Q: What does r²SCAN+rVV10 give for yttrium(III) selenide (Y2Se3) (space group Fddd, No. 70)?
A: The constant-volume heat capacity at 50 K is 43.5 J/(mol K), the constant-volume heat capacity at 100 K is 88.5 J/(mol K), the constant-volume heat capacity at 200 K is 113.5 J/(mol K), the constant-volume heat capacity at 298 K is 119.5 J/(mol K), the constant-volume heat capacity at 600 K is 123.5 J/(mol K) and the constant-volume heat capacity at 1000 K is 124.0 J/(mol K).

Task: estimate the r²SCAN+U result for Mn2CrV3(PO4)6 (space group P1, No. 1).
Answer: constant-volume heat capacity at 50 K 79 J/(mol K), constant-volume heat capacity at 100 K 227 J/(mol K), constant-volume heat capacity at 200 K 450 J/(mol K), constant-volume heat capacity at 298 K 587 J/(mol K), constant-volume heat capacity at 600 K 778 J/(mol K) and constant-volume heat capacity at 1000 K 850 J/(mol K)

Task: estimate the r²SCAN+rVV10 result for SbAsSe3 (space group Pnma, No. 62).
Answer: constant-volume heat capacity at 50 K 55.5 J/(mol K), constant-volume heat capacity at 100 K 95.5 J/(mol K), constant-volume heat capacity at 200 K 116.0 J/(mol K), constant-volume heat capacity at 298 K 120.5 J/(mol K), constant-volume heat capacity at 600 K 123.5 J/(mol K) and constant-volume heat capacity at 1000 K 124.5 J/(mol K)

Q: What does r²SCAN give for LiErSe2 (space group R-3m)?
A: The constant-volume heat capacity at 50 K is 34.8 J/(mol K), the constant-volume heat capacity at 100 K is 70.8 J/(mol K), the constant-volume heat capacity at 200 K is 90.8 J/(mol K), the constant-volume heat capacity at 298 K is 95.6 J/(mol K), the constant-volume heat capacity at 600 K is 98.8 J/(mol K) and the constant-volume heat capacity at 1000 K is 99.2 J/(mol K).

Q: What does r²SCAN give for MnAl2Se2S2 (space group C2)?
A: The constant-volume heat capacity at 50 K is 42.0 J/(mol K), the constant-volume heat capacity at 100 K is 87.5 J/(mol K), the constant-volume heat capacity at 200 K is 135.8 J/(mol K), the constant-volume heat capacity at 298 K is 154.0 J/(mol K), the constant-volume heat capacity at 600 K is 168.7 J/(mol K) and the constant-volume heat capacity at 1000 K is 172.2 J/(mol K).

Task: estimate the r²SCAN result for Hf2ZrNi4Sb4 (space group I-42m, No. 121).
Answer: constant-volume heat capacity at 50 K 70 J/(mol K), constant-volume heat capacity at 100 K 173 J/(mol K), constant-volume heat capacity at 200 K 241 J/(mol K), constant-volume heat capacity at 298 K 258 J/(mol K), constant-volume heat capacity at 600 K 271 J/(mol K) and constant-volume heat capacity at 1000 K 273 J/(mol K)

Q: What does r²SCAN give for AgMgPt2O6 (space group Cmmm, No. 65)?
A: The constant-volume heat capacity at 50 K is 28 J/(mol K), the constant-volume heat capacity at 100 K is 73 J/(mol K), the constant-volume heat capacity at 200 K is 143 J/(mol K), the constant-volume heat capacity at 298 K is 185 J/(mol K), the constant-volume heat capacity at 600 K is 229 J/(mol K) and the constant-volume heat capacity at 1000 K is 242 J/(mol K).

Q: What does r²SCAN give for BaHfGe2O7 (space group C2, No. 5)?
A: The constant-volume heat capacity at 50 K is 38 J/(mol K), the constant-volume heat capacity at 100 K is 96 J/(mol K), the constant-volume heat capacity at 200 K is 168 J/(mol K), the constant-volume heat capacity at 298 K is 207 J/(mol K), the constant-volume heat capacity at 600 K is 252 J/(mol K) and the constant-volume heat capacity at 1000 K is 265 J/(mol K).